DFT results

formula	symmetry	system	method	3rd-order/2nd-order force ratio in percent for thermal displacements with classical statistics	four-phonon scattering as a percentage of all scattering of heat-carrying phonons	tunnelling contribution as a percentage of thermal conductivity
HfZr2Pd4Sb4	I-42m, no. 121	temperature: 300 K	r2SCAN meta-GGA	15	3	1